DFT results

Q: What does MACE-MPA-0 (machine-learned potential) give for tetragonal ordered IrNiGe0.5Si0.5 (P4mm)?
A: The unit-cell volume is 76.93 Å³, the number of atoms in the cell is 6 and the volume per atom is 12.82 Å³.

Q: What does r2SCAN+rVV10 give for monoclinic InCsI2 (P2_1/c)?
A: The unit-cell volume (Z = 4) is 733.8 Å³.

Task: estimate the PET-OMat-S (machine-learned potential) result for trigonal NiRu (P3m1).
Answer: unit-cell volume (Z = 3) 75.04 Å³

Q: What does PBEsol give for MnMgO3 ilmenite?
A: The unit-cell volume (hexagonal axes) is 287.5 Å³ and the number of atoms in the cell is 30.

Task: estimate the optB88-vdW result for Ti6Ga2Se (Fm-3m).
Answer: unit-cell volume 656.3 Å³ and number of formula units Z 4

Task: estimate the r2SCAN result for orthorhombic Ni2Cu2RhNb (Imm2).
Answer: unit-cell volume 147.6 Å³ and number of formula units Z 2

Q: What does PBE+D3(BJ) give for TiSnF8 (Cmmm)?
A: The unit-cell volume is 263.7 Å³ and the number of formula units Z is 2.

Task: estimate the HSE06 result for D03-ordered AlFe3.
Answer: unit-cell volume 203.6 Å³ and number of atoms in the cell 16

Task: estimate the r2SCAN result for orthorhombic PtRhFeV (Pmmm).
Answer: unit-cell volume 54.68 Å³ and number of atoms in the cell 4

Task: estimate the r2SCAN result for trigonal Al3Sr3Ge2SbO14 (P321).
Answer: unit-cell volume 302.2 Å³ and number of atoms in the cell 23

Task: estimate the PBE result for tetragonal AlCoLa2O6 (P4/mmm).
Answer: unit-cell volume 111.8 Å³ and number of formula units Z 1

Q: What does r2SCAN give for Ga3Al2Sb5 (Imm2)?
A: The unit-cell volume (20 atoms) is 583.2 Å³.

Task: estimate the MACE-MPA-0 (machine-learned potential) result for monoclinic ordered CdS0.75Te0.125Se0.125 (Pm).
Answer: unit-cell volume 446.5 Å³ and number of atoms in the cell 16

Q: What does revPBE+D3(BJ) give for anatase-type SnO2?
A: The unit-cell volume is 167.4 Å³, the number of atoms in the cell is 12 and the volume per atom is 13.95 Å³.

Task: estimate the r2SCAN result for rhombohedral Sn5Te6 (R-3m).
Answer: unit-cell volume (hexagonal axes, Z = 3) 1080 Å³ and volume per atom 32.74 Å³

Q: What does OFR2 give for Mo9Zn7Al20 (Fmmm)?
A: The unit-cell volume (Z = 4) is 2092 Å³.